Calculated properties

When Pd2HfS6 (#164) is calculated with r2SCAN+rVV10, the conventional cell volume (Z = 1) is 185.0 Å³. We ran MEAM (force field) on MnFe2Ni3 (#47) and found that its unit-cell volume (6 atoms) is 69.40 Å³ and its volume per atom is 11.57 Å³. When ScVO3 (#73) is calculated with hybrid DFT (HSE06), the cell volume (Z = 16) is 884.8 Å³. When Pd8Ga2Te (#74) is calculated with DFT (r2SCAN), the unit cell volume (44 atoms) is 701.8 Å³. We ran DFT (PBEsol) on FeRu2Ni2Cu (#5) (remark: not the ground state) and found that its unit cell volume is 139.5 Å³ and its number of atoms in the cell is 12. When ScTiZn2 (#225) is calculated with DFT (r2SCAN), the cell volume (Z = 4) is 271.8 Å³. When Nb2Cr2C3 (#123) is calculated with DFT (r2SCAN), the unit cell volume is 161.8 Å³ and the number of formula units Z is 2. We ran DFT (PBEsol) on Ti3Ga (#223) and found that its unit-cell volume is 125.5 Å³, its number of formula units Z is 2 and its volume per atom is 15.68 Å³. We ran hybrid DFT (HSE06) on Y3ScO6 (#206) and found that its volume of the conventional unit cell is 1126 Å³ and its number of formula units Z is 8. When RuAgF6 (P-31c) is calculated with DFT (PBEsol), the cell volume V (16 atoms) is 240.6 Å³ and the volume per atom is 15.04 Å³. When Rb3Ce2ThSe6 (#12) is calculated with r2SCAN+rVV10, the unit-cell volume (Z = 2) is 781.2 Å³. When Li7Nb12O24 (P-1) is calculated with DFT (r2SCAN), the unit-cell volume (43 atoms) is 468.3 Å³ and the volume per atom is 10.89 Å³.